DFT results

Q: What does DFT-r2SCAN give for ZnBeS₂ [No. 122]?
A: The average on-site force constant of Zn is 121 N/m, the average on-site force constant of Be is 133 N/m and the average on-site force constant of S is 177 N/m.

Task: estimate the r2SCAN+rVV10 result for Cs2OsCl4F2 [I4/mmm].
Answer: ΔE_hull 5 meV atom⁻¹, atomization energy per atom 3.80 eV per atom, theoretical density 4.31 g/cm³ and formation energy E_f calculated with spin–orbit coupling (SOC) -1.888 eV per atom

Task: estimate the r2SCAN+U, at the ground state's structure result for SrLaMgPN₄ [No. 82].
Answer: predicted Ce³⁺ 5d level position below the host CBM 0.24 eV

Q: What does DFT-r2SCAN give for Ca5SeS4 [C2/m]?
A: The vibrational free energy at 50 K is 35 meV atom⁻¹, the vibrational free energy at 100 K is 33 meV atom⁻¹, the vibrational free energy at 200 K is 18 meV atom⁻¹, the vibrational free energy at 298 K is -7 meV atom⁻¹, the vibrational free energy at 600 K is -128 meV atom⁻¹ and the vibrational free energy at 1000 K is -347 meV atom⁻¹.